First-principles data

Crystal  Symmetry  System  Functional  Result
ZrNb2C3  P-3m1  (01-12) surface  DFT-r2SCAN  surface energy 1.60 J/m²
trigonal PtK<sub>2</sub>C<sub>2</sub>  No. 164  -  HSE06+SOC  undoped carriers of each sign (900 K) 6.9e+16 per cm³
CaC2-type BaC<sub>2</sub>  -  valence-band holes  HSE06+SOC  Seebeck coefficient at 300 K (doping 1e+18 per cm³) 823 μV/K; Seebeck coefficient at 300 K (doping 1e+19 per cm³) 625 μV/K; Seebeck coefficient at 300 K (doping 1e+20 per cm³) 426 μV/K; Seebeck coefficient at 300 K (doping 1e+21 per cm³) 224 μV/K
orthorhombic AlPdYb  No. 62  -  DFT-r2SCAN  wavelength (dip in reflectance) 480 nm; reflectance (dip in reflectance) 56 %